Calculated properties

With LDA, we obtain for tetragonal AgAsLi<sub>2</sub>S<sub>4</sub> (I-42m) a volume of the conventional unit cell of 313.7 Å³ and a number of formula units Z of 2.

Calculations on trigonal erbium aluminum germanide (ErAl<sub>2</sub>Ge<sub>2</sub>) (P-3m1) with PBEsol yield a volume of the conventional unit cell (5 atoms) of 101.7 Å³.

With PET-MAD-S 1.6 (machine-learned potential), we obtain for Ta5W (P2/m) a volume of the conventional unit cell (Z = 1) of 106.1 Å³ and a volume per atom of 17.68 Å³.

Calculations on MnP-type palladium monogermanide with PBEsol yield a volume of the conventional unit cell of 126.6 Å³ and a number of formula units Z of 4.

With PET-OMat-S (machine-learned potential), we obtain for rhombohedral Sr-Au-Al compound Sr<sub>3</sub>Au<sub>2</sub>Al<sub>7</sub> (R-3m) a volume of the conventional unit cell (hexagonal axes) of 792.4 Å³, a number of formula units Z of 3 and a volume per atom of 22.01 Å³.

With PW91, we obtain for HfTi3Si4 (Pm) a volume of the conventional unit cell (8 atoms) of 125.2 Å³.

With PBE, we obtain for BaTm2NiSe5 (I4/mcm) a volume of the conventional unit cell of 875.5 Å³ and a number of formula units Z of 4.

With HSE06, we obtain for BiMg7Ta16O48 (Fmmm) a volume of the conventional unit cell (288 atoms) of 3349 Å³.

Calculations on monoclinic strontium oxide (Sr<sub>12</sub>O<sub>11</sub>) (P2/m) with r2SCAN yield a volume of the conventional unit cell (Z = 1) of 419.1 Å³.

Calculations on CeH2P2O6 (P-3m1) with r²SCAN+D4 yield a volume of the conventional unit cell (Z = 1) of 151.3 Å³.

With rVV10, we obtain for monoclinic ordered GeS<sub>1.5</sub>Te<sub>0.5</sub> (Pm) a volume of the conventional unit cell (6 atoms) of 138.8 Å³ and a volume per atom of 23.13 Å³.

With r2SCAN, we obtain for trigonal Cd<sub>6</sub>S<sub>4</sub>SeTe (P3m1) a volume of the conventional unit cell of 329.4 Å³ and a number of atoms in the cell of 12.

Calculations on tetragonal cadmium lead oxide (CdPbO<sub>2</sub>) (P4mm) with rev-vdW-DF2 yield a volume of the conventional unit cell of 71.32 Å³, a number of atoms in the cell of 4 and a volume per atom of 17.83 Å³.

With PBEsol, we obtain for cubic Hf-Fe-Ir compound Hf<sub>2</sub>FeIr (Fm-3m) a volume of the conventional unit cell of 258.1 Å³ and a number of atoms in the cell of 16.

Calculations on tetragonal Ta-Sn compound Ta<sub>2</sub>Sn (I4/mmm) with HSEsol yield a volume of the conventional unit cell of 111.0 Å³, a number of formula units Z of 2 and a volume per atom of 18.49 Å³.

Calculations on ZrO2 (P42/nmc) with LDA yield a volume of the conventional unit cell of 64.61 Å³ and a number of formula units Z of 2.

With vdW-DF3-opt2, we obtain for tetragonal mercurous fluoride (I4/mmm) a volume of the conventional unit cell of 150.1 Å³ and a number of atoms in the cell of 8.

Calculations on fluorite-type AuGa<sub>2</sub> with PBEsol yield a volume of the conventional unit cell of 227.0 Å³ and a number of atoms in the cell of 12.

Calculations on D022 niobium trialuminide with r2SCAN yield a volume of the conventional unit cell (Z = 2) of 126.1 Å³.

Calculations on hexagonal zirconium ruthenium carbide (Zr<sub>2</sub>RuC) (P6<sub>3</sub>/mmc) with r2SCAN yield a volume of the conventional unit cell (Z = 2) of 124.9 Å³.

With SevenNet-0 (machine-learned potential), we obtain for monoclinic hafnium niobium nitride (HfNbN<sub>2</sub>) (C2) a volume of the conventional unit cell of 366.0 Å³ and a number of formula units Z of 8.

Calculations on tetragonal vanadium copper silicide (V<sub>5</sub>CuSi<sub>2</sub>) (P-4m2) with PBEsol yield a volume of the conventional unit cell of 99.64 Å³, a number of formula units Z of 1 and a volume per atom of 12.46 Å³.

Calculations on La4Zn4AsP3 (Imm2) with PBEsol yield a volume of the conventional unit cell (24 atoms) of 492.7 Å³.

Calculations on Hg2ZnSe3 (P3m1) with Stillinger-Weber (force field) yield a volume of the conventional unit cell of 156.9 Å³ and a number of formula units Z of 1.

With HSEsol, we obtain for monoclinic Cs<sub>2</sub>GeTe<sub>4</sub> (P2<sub>1</sub>/c) a volume of the conventional unit cell (28 atoms) of 1194 Å³.

With HSE06, we obtain for monoclinic Cd<sub>3</sub>In<sub>3</sub>P<sub>3</sub>SSe<sub>2</sub> (Cm) a volume of the conventional unit cell of 639.9 Å³ and a number of atoms in the cell of 24.

With r²SCAN+rVV10, we obtain for monoclinic FrS<sub>3</sub>Si (Cc) a volume of the conventional unit cell of 1165 Å³ and a number of atoms in the cell of 40.

With vdW-DF2, we obtain for Li4SiGeO6 (Cm) a volume of the conventional unit cell of 264.8 Å³ and a number of atoms in the cell of 24.

Calculations on orthorhombic Ta-Mo-Rh compound Ta<sub>6</sub>MoRh (Cmmm) with HISS yield a volume of the conventional unit cell of 270.6 Å³, a number of atoms in the cell of 16 and a volume per atom of 16.91 Å³.

Calculations on Cu2CdGeSe2S2 (C2) with r²SCAN+rVV10 yield a volume of the conventional unit cell (Z = 2) of 337.1 Å³ and a volume per atom of 21.07 Å³.

With EAM (force field), we obtain for Al2Mo (P-3m1) (remark: doubtful) a volume of the conventional unit cell (3 atoms) of 53.25 Å³.

Calculations on monoclinic thallium palladium mercury bromide (Tl<sub>2</sub>PdHgBr<sub>6</sub>) (C2/m) with r2SCAN yield a volume of the conventional unit cell (20 atoms) of 665.4 Å³.